Computed values

r²SCAN gives Mo₄Gd₂LiKO₁₆ (C2/c) a cell volume V of 1289 Å³, a number of formula units Z of 4 and a volume per atom of 13.43 Å³.